Task: estimate the r2SCAN+SOC result for C26H28N6 [P-1].
Answer: valence spin splitting 0.00 meV, valence spin splitting coefficient α 0.00 eV Å, conduction spin splitting 0.00 meV and conduction spin splitting coefficient α 0.00 eV Å

Task: estimate the r2SCAN+SOC result for Cs2TlBi [P21/m].
Answer: valence spin splitting 0.00 meV, valence spin splitting coefficient α 0.00 eV Å, conduction spin splitting 0.00 meV and conduction spin splitting coefficient α 0.00 eV Å